## BaSr2AlO4F (I4/mcm), F vacancy
DFT-HSE06 results
(+1/0) defect level above the top of the valence band: 3.21 eV
(+1/0) defect level below the bottom of the conduction band: 2.90 eV
(0/−1) defect level above the top of the valence band: 4.71 eV
(0/−1) defect level below the bottom of the conduction band: 1.41 eV

## cubic elpasolite Cs2NaEuF6
DFT-r2SCAN results
on-site magnetic moment m_Eu: 5.87 μB

## samarium silver silicide (SmAg2Si2) (No. 139)
DFT-r2SCAN results
unscreened intraband plasma energy: 4.43 eV
lowest unscreened intraband plasma energy over electric-field directions: 4.18 eV
energy of the lowest-lying plasmon: 14.68 eV
fraction of incident sunlight absorbed by an opaque specimen: 47 %
visible light transmittance of a 10 nm film: 32 %
spectral width of the hyperbolic regime: 0.00 eV

## a-SiO2/largely crystalline HfO2 with a layer of LuO_x at an areal cation density of 3.6×10¹⁴/cm²
DFT-r2SCAN results
remark: a learned potential made the glass; this method failed its lab check
ΔVth: -0.047 V
thickness increase: 1.280 Å
formation energy E_f per cation (crystalline oxide reference): 0.275 eV

## indium hafnium fluoride (In2HfF6) (No. 164)
DFT-r2SCAN results
ab-plane hole mass: 0.24 m₀
hole effective mass along c: 2.8 m₀

## Nb3RhCo4Ir4 (P2/m)
PET-OMat-S (machine-learned potential) results
lowest q = 0 optical phonon frequency ν_opt (minus sign if imaginary): 92.27 cm-1

## aluminum strontium niobium oxide (AlSr2NbO6) (No. 139), 100% unlike-species pairs, P4/mmm ordering
DFT-PBEsol results
formation energy: -3.15 eV per atom

## ordered Hg0.25Cd0.75Se (No. 215), small electron polaron
r²SCAN+rVV10 results
remark: no self-trapped carrier was found
EST: 0.00 eV

## lithium strontium plutonium selenide (LiSrPuSe3) (No. 11)
r²SCAN+rVV10 results
onset of opposite-spin states below the top of the valence band: 1.21 eV
energy of the other spin channel's band edge above the conduction band minimum: 0.63 eV

## silver nickel titanium selenide (Ag2NiTi2Se6) (No. 162)
DFT-r2SCAN results
electron effective mass: 1.60 m₀

## MnU2O2Se3 (No. 139)
DFT-r2SCAN results
magnetic moment: 1.12 μB/atom

## Ca(001) on Ta-ended Ta2N(0001) (ε-Fe2N structure)
r²SCAN+rVV10 results
W_sep: 2.26 J m-2
min(W_sep, 2γ_metal): 1.10 J m-2
equilibrium contact angle: 0 deg
interface spacing: 2.68 Å

## intermetallic FeNi12Zn3 (No. 123)
r²SCAN+SOC results
net spin magnetization: 0.62 T

## titanium niobium vanadium boride (Ti2NbV2B6) (No. 65)
DFT-r2SCAN results
ε′(633 nm): 3.9
imaginary dielectric function ε2(633 nm): 22

## intermetallic Sr2GaSn (No. 11)
DFT-r2SCAN results
shortest Ga–Sn bond length: 2.81 Å
shortest Sr–Ga bond length: 3.38 Å

## AgIn2AsTe2 (No. 119)
r²SCAN+SOC results
remark: The undoped crystal's own electrons and holes change the coefficient by 10 μV/K or more up to 10¹⁹ per cm³ at 300 K, up to 10¹⁹ at 600 K and up to 10²⁰ at 900 K, and the second set's often at heavier doping and lower temperature too. Those values, of which some even have their sign reversed, hang on the gap, and on giving electrons and holes the same relaxation time. r2SCAN usually makes a gap too narrow. HSE06 gives these bands a gap of 0.34 eV
Seebeck coefficient at zero doping and 600 K with 1/τ(E) ∝ DOS(E): -46 μV K⁻¹
Seebeck coefficient at zero doping and 900 K with 1/τ(E) ∝ DOS(E): -37 μV K⁻¹

## cesium telluride (Cs2Te3) (No. 36), F replacing Te, 8b site (0.25, 0.33, 0.85)
r²SCAN+rVV10 with HSE06 band edges results
emission linewidth at 300 K for electron capture by the +1 charge state: 0.27 eV

## ordered Mg0.25Zn0.5Cd0.25Te (No. 6)
DFT-r2SCAN results
mean atomic volume: 31.4 Å^3/atom

## P-6m2 NbN(10-10)/Fd-3m C(100)
r²SCAN+rVV10 results
shortest interatomic distance across the interface: 1.47 Å

## MgCu2-type terbium dialuminide
DFT-r2SCAN results
ε2^inter(3 eV): 15
ε2^inter(5 eV): 6.2

## lanthanum bismuthide (No. 225)
the relaxation of a second structure type (r²SCAN) results
change in DFT band gap on going to the zinc-blende structure: 1.48 eV
volume change on transformation to the zinc-blende structure: 36.4 %

## Al2GeTe4 (I-4), electrons
HSE06+SOC results
Seebeck coefficient S at T = 300 K and doping concentration 1e+18 cm⁻³: -485 μV K⁻¹
Seebeck coefficient S at T = 300 K and doping concentration 1e+19 cm⁻³: -290 μV K⁻¹
Seebeck coefficient S at T = 300 K and doping concentration 1e+20 cm⁻³: -119 μV K⁻¹
Seebeck coefficient S at T = 300 K and doping concentration 1e+21 cm⁻³: -42 μV K⁻¹

## potassium ytterbium molybdenum oxide (KYbMo2O8) (No. 60)
r²SCAN shifted to the HSE06 gap results
zero-frequency electronic refractive index: 1.82
optical dielectric constant: 3.32
589 nm refractive index: 1.84
optical anisotropy Δn in the long-wavelength limit: 0.008
birefringence at a wavelength of 589 nm: 0.008
Vd: 52

## I4/mmm In(110) on P21/m MoTe2(001)
r²SCAN+rVV10 results
W_sep: 0.499 J m-2
shortest interatomic distance across the interface: 3.06 Å
work function difference (In minus MoTe2): -0.642 eV